crystal	symmetry	functional	result
monoclinic Sr$_{4}$As$_{3}$PF$_{4}$	Cm, #8	r2SCAN	unit cell volume (Z = 2) 488.6 Å³; volume per atom 20.36 Å³
tetragonal Co$_{2}$ZrSi$_{2}$	I4/mmm, #139	HSE06	unit cell volume 131.1 Å³; number of formula units Z 2; volume per atom 13.11 Å³
tetragonal FeO$_{2}$	P4$_{2}$nm, #102	MACE-MPA-0+D3(BJ) (machine-learned potential)	unit cell volume 62.67 Å³; number of formula units Z 2
tetragonal Co$_{2}$B	I4/mcm, #140	rev-vdW-DF2	unit cell volume (Z = 4) 102.8 Å³